Computed values

We ran GGA-PBEsol on Rb2HgSe [Fm-3m, No. 225] and found that its unit cell volume (16 atoms) is 538.8 Å³.
When MgCd2S3 [Imm2, No. 44] is calculated with SCAN, the unit cell volume is 290.6 Å³ and the number of atoms in the cell is 12.
When KAuTe [P-6m2, No. 187] is calculated with r²SCAN, the unit cell volume is 95.04 Å³, the number of atoms in the cell is 3 and the volume per atom is 31.68 Å³.
When MnRuP4 [P2/m, No. 10] is calculated with MACE-MPA-0 (machine-learned potential), the unit-cell volume is 83.87 Å³ and the number of atoms in the cell is 6.
When Sb3Te4 [P6_3/m, No. 176] is calculated with HSEsol, the cell volume (Z = 2) is 449.9 Å³ and the volume per atom is 32.14 Å³.
When Fe8Rh3Pt2Ni3 [Amm2, No. 38] is calculated with GGA-PBEsol, the volume of the unit cell is 389.8 Å³ and the number of formula units Z is 2.
When Sr2CoRuO6 [P4/mbm, No. 127] is calculated with GGA-PBEsol, the cell volume (Z = 2) is 228.6 Å³ and the volume per atom is 11.43 Å³.
We ran r²SCAN on Ba2MgTeO6 [Fm-3m] and found that its volume of the unit cell (Z = 4) is 538.8 Å³.
We ran HSE on beta-PdCu and found that its cell volume V (Z = 1) is 27.06 Å³.
We ran r²SCAN on NbW2CrP2 [P4mm, No. 99] and found that its cell volume V (Z = 1) is 87.15 Å³.
When fluorite-type PtSn2 is calculated with GGA-PBE, the unit cell volume is 286.0 Å³ and the number of atoms in the cell is 12.
We ran GGA-PBEsol on Cs2K3NaI6 [Cm, No. 8] and found that its unit cell volume (Z = 2) is 1081 Å³.